Task: estimate the r2SCAN+D3(BJ) result for a sheet of Li2HfCl6 (lithium hafnium chloride) (space group R-3, No. 148) (3 layers thick).
Answer: cleavage energy 0.21 J/m²